Simulation summary

[AM05] Ti3Co2Cu2 (I4/mmm, #139) (remark: doubtful: it includes the strain energy of another functional's geometry): E_f = -0.1 eV/atom
[PBEsol] CsLiCdO2 (P3m1, #156): E_f = -1.3 eV/atom
[r2SCAN+U] Cs2Mg3MoF12 (C2/m, #12): E_f = -3.4 eV/atom
[PBEsol] LaScSb (I4/mmm, #139): E_f = -0.9 eV/atom
[r2SCAN] CaB2S4 (Cc, #9): E_f = -1.0 eV/atom
[r2SCAN] Fr2TeCl6 (Fm-3m): E_f = -1.5 eV/atom
[r2SCAN] TlPtF6 (R-3): E_f = -1.7 eV/atom
[r2SCAN-L] Ta2Cu2Si2AsP (P4mm): E_f = -0.3 eV/atom
[MS0] Ag2SiTe3 (Cc) (remark: doubtful: it includes the strain energy of another functional's geometry): E_f = -0.1 eV/atom
[r2SCAN+rVV10] Cs2KSr2Cl7 (I4/mmm, #139): E_f = -2.6 eV/atom
[r2SCAN+U] Na4Mn2O5 (Fddd, #70): E_f = -1.9 eV/atom
[r2SCAN] CaCePt2As2 (P-3m1, #164): E_f = -1.3 eV/atom
[r2SCAN] EuCuScS3 (P21/m, #11): E_f = -1.8 eV/atom
[r2SCAN] BaRhRuO6 (P312, #149): E_f = -1.5 eV/atom
[r2SCAN+rVV10] Cu2HgSnTe2S2 (Fmm2, #42): E_f = -0.2 eV/atom
[r2SCAN] KLiSnF6 (P-31c): E_f = -3.0 eV/atom
[r2SCAN] Mg2InAl (R-3m): E_f = 0.0 eV/atom
[r2SCAN] Rb3Er(PO4)2 (P-3m1, #164): E_f = -2.8 eV/atom
[r2SCAN+U] NbVMoO6 (C2/c, #15): E_f = -2.5 eV/atom
[LDA] hexagonal RhB: E_f = -0.4 eV/atom
[PBEsol] LaFeGe3 (I4mm, #107): E_f = -0.6 eV/atom
[HSE06] LaRhPdAu (Pmmm, #47) (remark: doubtful: it includes the strain energy of another functional's geometry): E_f = -0.8 eV/atom
[r2SCAN+rVV10] Sc3HfFePd3Sb4 (R3m, #160): E_f = -0.9 eV/atom
[r2SCAN] Ba2Pd4Ge3Sb (P-4m2): E_f = -0.7 eV/atom
[OFR2] Nb2RhSi2 (P4/mbm) (remark: doubtful: it includes the strain energy of another functional's geometry): E_f = -0.7 eV/atom
[HSE06] Cs2N3Br (P4/mbm): E_f = -0.7 eV/atom
[r2SCAN] Dy5Ni2Sb (I4/mcm, #140): E_f = -0.6 eV/atom
[vdW-DF2] tetragonal WSi2 (I4/mmm, #139): E_f = 0.1 eV/atom [experimental value: formation enthalpy = -0.323 eV/atom (298 K)]
[r2SCAN+rVV10] RbK3(TeO3)2 (P-3, #147): E_f = -1.7 eV/atom
[r2SCAN+rVV10] Tl2BiSbS4 (Imma): E_f = -0.4 eV/atom
[r2SCAN+SOC] Ga5N4As (R3m, #160): E_f = -0.4 eV/atom
[r2SCAN] MnPdAs (P-62m, #189): E_f = -0.4 eV/atom